Computed values

We ran SevenNet-l3i5 (machine-learned potential) on cubic NiGe in F-43m and found that its volume of the conventional unit cell (8 atoms) is 147.0 Å³. We ran PBEsol on monoclinic Cu3Ag in C2/m and found that its volume of the conventional unit cell (8 atoms) is 102.9 Å³. We ran PET-OMAD-S (machine-learned potential) on beta-Si3N4 in P63/m and found that its volume of the conventional unit cell (Z = 2) is 146.9 Å³. When rhombohedral WSSe in R3m is calculated with vdW-DF-C09, the volume of the conventional unit cell (hexagonal axes, 9 atoms) is 168.2 Å³ and the volume per atom is 18.69 Å³. We ran rev-vdW-DF2 on Rb2NaIrF6 in Fm-3m and found that its volume of the conventional unit cell (40 atoms) is 623.9 Å³. We ran r2SCAN on PbCaSn2O6 in P4/mmm and found that its volume of the conventional unit cell is 132.4 Å³ and its number of formula units Z is 1. When monoclinic AgBaAsS3 in C2/m is calculated with r²SCAN+rVV10, the volume of the conventional unit cell is 597.4 Å³ and the number of atoms in the cell is 24. We ran PBE on cubic Pd5Sc in F-43m and found that its volume of the conventional unit cell (Z = 4) is 402.1 Å³. When trigonal HfSi5C6 in P3m1 is calculated with LDA, the volume of the conventional unit cell is 131.4 Å³, the number of atoms in the cell is 12 and the volume per atom is 10.95 Å³. When monoclinic VRuO2F6 in P21 is calculated with r²SCAN+U, the volume of the conventional unit cell (Z = 2) is 256.4 Å³. We ran r2SCAN on orthorhombic Al5W3B in Cmcm and found that its volume of the conventional unit cell (36 atoms) is 501.1 Å³ and its volume per atom is 13.92 Å³. When tetragonal Y2SiS in P4/mmm is calculated with PBEsol, the volume of the conventional unit cell (Z = 1) is 88.74 Å³ and the volume per atom is 22.18 Å³.